K2PbSnF6 (P4/mmm) by DFT (PBEsol) → conventional cell volume (Z = 1) 208.8 Å³
MnMoCN (P-6m2) by SevenNet-0 (machine-learned potential) → conventional cell volume 77.14 Å³, number of atoms in the cell 8, volume per atom 9.642 Å³
FeMn2Ni (P4/mmm) by PET-OMat-S (machine-learned potential) (remark: not the ground state) → conventional cell volume 43.39 Å³, number of formula units Z 1
Ba2BiFeS5 (Pnma) by r²SCAN+rVV10 → conventional cell volume (36 atoms) 950.4 Å³
LiCuBeAl2S5 (P21) by r2SCAN meta-GGA → conventional cell volume 718.8 Å³, number of formula units Z 4
DyCuOTe (P4/nmm) by r2SCAN meta-GGA → conventional cell volume (8 atoms) 148.1 Å³
beta-Zn2V2O7 (C2/m) by r²SCAN+U → conventional cell volume 266.0 Å³, number of formula units Z 2, volume per atom 12.09 Å³
WFe2B3 (Cmcm) by r2SCAN meta-GGA → conventional cell volume (24 atoms) 217.4 Å³
CaLaCd (I4mm) by r2SCAN meta-GGA → conventional cell volume (6 atoms) 199.7 Å³
RuMo (Cmmm) by DFT (PBE) (remark: doubtful: it relaxed to a cell whose proportions differ from the given one's by over 8%) → conventional cell volume (12 atoms) 179.2 Å³, volume per atom 14.94 Å³
KHg2UCl6 (Fm-3m) by r²SCAN+U → conventional cell volume (40 atoms) 1458 Å³
FeGeNi4O8 (F-43m) by PET-OMat-S (machine-learned potential) (remark: not the ground state) → conventional cell volume 579.8 Å³, number of atoms in the cell 56